Computed values

[r²SCAN] dolomite calcium magnesium dicarbonate, calculated at 300 K: lattice thermal conductivity along the a axis within a single 100 nm grain = 6.0 W/m-K, phonon thermal conductivity in the b direction inside one 100 nm grain = 6.0 W/m-K, intragrain lattice thermal conductivity along c for a grain size of 100 nm = 4.7 W/m-K
[r2SCAN+rVV10] VS3 (P21/m), at 300 K: lattice thermal conductivity along the a axis within a single 100 nm grain = 6.9 W/m-K, phonon thermal conductivity in the b direction inside one 100 nm grain = 9.1 W/m-K, intragrain lattice thermal conductivity along c for a grain size of 100 nm = 0.75 W/m-K
[r2SCAN+U+rVV10] ferric oxychloride (Pmmn, No. 59), calculated at 300 K: lattice thermal conductivity along the a axis within a single 100 nm grain = 9.0 W/m-K, phonon thermal conductivity in the b direction inside one 100 nm grain = 7.7 W/m-K, intragrain lattice thermal conductivity along c for a grain size of 100 nm = 0.66 W/m-K
[r2SCAN+rVV10] Ba2MgSe3 (Pnma, No. 62), calculated at 600 K: lattice thermal conductivity along the a axis within a single 100 nm grain = 0.75 W/m-K, phonon thermal conductivity in the b direction inside one 100 nm grain = 1.1 W/m-K, intragrain lattice thermal conductivity along c for a grain size of 100 nm = 0.59 W/m-K
[r2SCAN+U] KV(HPO3)2 (Cmc2_1, No. 36), calculated at 300 K: lattice thermal conductivity along the a axis within a single 100 nm grain = 2.0 W/m-K, phonon thermal conductivity in the b direction inside one 100 nm grain = 2.0 W/m-K
[r²SCAN] Cd2P3I (C2/c, No. 15), calculated at 600 K: lattice thermal conductivity along the a axis within a single 100 nm grain = 0.79 W/m-K, phonon thermal conductivity in the b direction inside one 100 nm grain = 0.77 W/m-K, intragrain lattice thermal conductivity along c for a grain size of 100 nm = 0.96 W/m-K
[r²SCAN] Ta4Ir5Sb5 (I-4), at 600 K: lattice thermal conductivity along the a axis within a single 100 nm grain = 3.7 W/m-K, phonon thermal conductivity in the b direction inside one 100 nm grain = 3.7 W/m-K, intragrain lattice thermal conductivity along c for a grain size of 100 nm = 4.0 W/m-K
[r²SCAN] LaBiAl2O6 (Imm2, No. 44), calculated at 600 K: lattice thermal conductivity along the a axis within a single 100 nm grain = 2.6 W/m-K, phonon thermal conductivity in the b direction inside one 100 nm grain = 2.5 W/m-K, intragrain lattice thermal conductivity along c for a grain size of 100 nm = 2.3 W/m-K
[r²SCAN] potassium trivanadate (P2_1/m, No. 11), calculated at 300 K: lattice thermal conductivity along the a axis within a single 100 nm grain = 2.0 W/m-K, phonon thermal conductivity in the b direction inside one 100 nm grain = 1.6 W/m-K, intragrain lattice thermal conductivity along c for a grain size of 100 nm = 0.73 W/m-K
[r²SCAN] strontium metaniobate (C2/m, No. 12), calculated at 300 K: lattice thermal conductivity along the a axis within a single 100 nm grain = 3.1 W/m-K, phonon thermal conductivity in the b direction inside one 100 nm grain = 6.5 W/m-K, intragrain lattice thermal conductivity along c for a grain size of 100 nm = 2.7 W/m-K
[r2SCAN+U] SrCaCo(PO4)2 (P-1, No. 2), calculated at 300 K: lattice thermal conductivity along the a axis within a single 100 nm grain = 1.6 W/m-K, phonon thermal conductivity in the b direction inside one 100 nm grain = 1.7 W/m-K, intragrain lattice thermal conductivity along c for a grain size of 100 nm = 1.5 W/m-K
[r²SCAN] BaRhSbO6 (P312, No. 149), calculated at 300 K: lattice thermal conductivity along the a axis within a single 100 nm grain = 4.4 W/m-K, phonon thermal conductivity in the b direction inside one 100 nm grain = 4.4 W/m-K, intragrain lattice thermal conductivity along c for a grain size of 100 nm = 2.0 W/m-K